Simulation summary

We ran Meep, on r2SCAN on rhombohedral Cr6Ta7 (No. 166) and found that its extinction ratio of the wire-grid polariser at a wavelength of 193 nm is 20.4 dB and its transmittance of the wire-grid polariser at a wavelength of 193 nm is 35 %.

When tetragonal TaTiAlO6 (No. 102) is calculated with Meep, on r2SCAN with the gap of HSE06, the extinction ratio of the wire-grid polariser at a wavelength of 193 nm is 29.7 dB and the transmittance of the wire-grid polariser at a wavelength of 193 nm is 29 %.

When TmPdP (Pnma) is calculated with Meep, on r2SCAN+rVV10, the extinction ratio of the wire-grid polariser at a wavelength of 193 nm is 27.3 dB and the transmittance of the wire-grid polariser at a wavelength of 193 nm is 28 %.